Crystal & Symmetry & Method & Volume of the unit cell [Å³] & Number of formula units Z \\
\hline
ZnAl$_{6}$SnN$_{8}$ & No. 111 & PBEsol & 178.7 & 1 \\